First-principles data

Calculations on holes in Y2Hf2O5S2 [I4/mmm] with r2SCAN+SOC yield a Seebeck coefficient (1e+18 cm⁻³ doping, 900 K) of 667 μV/K, a Seebeck coefficient (1e+19 cm⁻³ doping, 900 K) of 469 μV/K, a Seebeck coefficient (1e+20 cm⁻³ doping, 900 K) of 274 μV/K and a Seebeck coefficient (1e+21 cm⁻³ doping, 900 K) of 107 μV/K.

Calculations on CuPt-ordered InAs0.5P0.5 with r2SCAN+rVV10 yield a bulk modulus of 65 GPa.

Calculations on TeSeO4 [Cc] with r2SCAN meta-GGA yield an energy above the convex hull of 0.0 meV per atom, an E_coh per atom of 3.59 eV atom⁻¹, a ρ of 4.76 g/cm³ and a SOC-corrected formation energy of -0.888 eV atom⁻¹. Experimentally, TeSeO4 (Cc) has a density of 4.927 g/cm³ (X-ray diffraction).

With r2SCAN meta-GGA, we obtain for B2 FeCo [Pm-3m] (temperature: 600 K) a percentage ratio of third-order to harmonic forces under classical thermal sampling of 16, a percent of heat-carrying phonon scattering due to four-phonon processes of 32 and a percent of lattice heat conduction due to interband phonon tunneling of 0.00.

With r2SCAN meta-GGA, we obtain for TiRhPtIn [I-4m2] an unscreened Drude ħω_p of 2.38 eV, a smallest principal value of unscreened ħω_p of 1.83 eV, a lowest plasmon energy of 12.47 eV, a solar absorptance α_s (opaque) of 46 %, a VLT (10 nm film) of 17 % and a hyperbolic spectral bandwidth Δ(ħω) of 0.00 eV.

With r2SCAN meta-GGA, we obtain for NiRhAs6 [C2/m] a calculated E_g of 0.00 eV.

Calculations on Cl incorporated on the O sublattice (Cl_O) in Ba5Pt2O9 [P321] (6g site at (0.18, 0.49, 0.03), under growth conditions most favorable to the defect) with r2SCAN with HSE06 band edges yield a ΔE_f(q = 0) with the Fermi energy at the VBM of 2.41 eV and a ΔE_f(q = -1) with the Fermi energy at the VBM of 4.31 eV.

Calculations on Hf6NiGe2 [P-62m] with r2SCAN meta-GGA yield a Hf 5d projected DOS at the Fermi level (states/eV per Hf atom) of 0.86, a Ni 3d projected DOS at the Fermi level (states/eV per Ni atom) of 0.41, a Ge 4s projected DOS at the Fermi level (states/eV per Ge atom) of 0.009 and a Ge 4p projected DOS at the Fermi level (states/eV per Ge atom) of 0.25.

With r2SCANh, we obtain for Li3LaP2 [P-3m1] a calculated direct gap E_g,dir of 1.619 eV.

With r2SCAN meta-GGA, we obtain for NbRh7 [Fm-3m] an atomic volume of 14.1 Å3/atom.

With r2SCAN meta-GGA, we obtain for a (100)-oriented surface of C15 NaAu2 (outermost layer 2 Au, subsurface Na) a WF of 4.34 eV.

Calculations on holes in MoSeS [P-3m1] with HSE06+SOC yield a max. power factor/τ (T = 300 K) of 4.0 ×10¹⁰ W/(m K² s), a max. power factor/τ (T = 600 K) of 8.8 ×10¹⁰ W/(m K² s) and a max. power factor/τ (T = 900 K) of 14 ×10¹⁰ W/(m K² s).